## Ta4AlC3 (P63/mmc)
PBE0 results
unit cell volume: 201.9 Å³
number of atoms in the cell: 16
volume per atom: 12.62 Å³

## Sc4Cu3AgO8 (R-3m)
HSE06 results
unit cell volume (hexagonal axes): 631.2 Å³
number of formula units Z: 3
volume per atom: 13.15 Å³

## PbIn2S2Te2 (R3m)
rev-vdW-DF2 results
unit cell volume (hexagonal axes, 21 atoms): 585.4 Å³

## hcp Li (P63/mmc)
PBEsol results
unit cell volume (2 atoms): 40.10 Å³
volume per atom: 20.05 Å³

## V3CrAl2C2 (P3m1)
PET-OMat-S (machine-learned potential) results
unit cell volume (Z = 1): 94.47 Å³

## TiNbP2 (P-3m1)
HISS results
unit cell volume: 61.45 Å³
number of atoms in the cell: 4

## PdF4 (P2/c)
r2SCAN+rVV10 results
unit cell volume: 130.8 Å³
number of formula units Z: 2

## Pt10NiPd (P2/m)
PBEsol results
unit cell volume: 178.0 Å³
number of atoms in the cell: 12

## CSiO4 (P63)
PBEsol results
unit cell volume (12 atoms): 139.3 Å³

## C5H8N2 (P21/c)
r2SCAN+rVV10 results
unit cell volume: 513.0 Å³
number of formula units Z: 4

## TlLuOS (P-3m1)
r2SCAN+rVV10 results
unit cell volume (Z = 2): 164.1 Å³

## Ti8ZnCd (Cmmm)
HSE06 results
unit cell volume: 344.7 Å³
number of formula units Z: 2